PET-OMat-S (machine-learned potential) predicts that antifluorite Rb2S in Fm-3m, #225 has a volume of the conventional unit cell of 481.2 Å³ and a number of formula units Z of 4. DFT (PBEsol) gives PdK3C2 in Pmmm, #47 a cell volume of 193.1 Å³ and a number of atoms in the cell of 6. SevenNet-0 (machine-learned potential) predicts that Mg2SnGeO6 in C2/m has a cell volume V (20 atoms) of 207.6 Å³. HSE06 hybrid DFT gives TiK2F6 in Fm-3m, #225 a conventional cell volume (Z = 4) of 593.9 Å³. r2SCAN meta-GGA predicts that ThTlF5 in P2_1/c, #14 has a cell volume of 461.4 Å³ and a number of atoms in the cell of 28. r²SCAN+rVV10 gives ThMg2Te4 in Pnma, #62 a volume of the conventional unit cell (28 atoms) of 823.5 Å³ and a volume per atom of 29.41 Å³. r2SCAN meta-GGA predicts that Lu2SO2 in Ima2, #46 has a unit-cell volume of 326.5 Å³ and a number of formula units Z of 4. DFT (PBEsol) predicts that CoPtPdMn in P4mm, #99 (remark: doubtful: it relaxed to a cell whose proportions differ from the given one's by over 8%) has a volume of the conventional unit cell (Z = 1) of 52.97 Å³. DFT (PBEsol) predicts that Cd3AgZn4 in Im-3m has a unit-cell volume of 271.2 Å³ and a number of formula units Z of 2. r²SCAN+D3(BJ) predicts that ZrHfS3Te in Cm, #8 has a unit-cell volume of 301.7 Å³ and a number of formula units Z of 2. r2SCAN meta-GGA gives Y3ScS6 in R3 a unit cell volume (hexagonal axes, 30 atoms) of 728.4 Å³ and a volume per atom of 24.28 Å³. r2SCAN meta-GGA predicts that Zn2Ca in Imma, #74 has a volume of the conventional unit cell of 247.1 Å³, a number of formula units Z of 4 and a volume per atom of 20.59 Å³.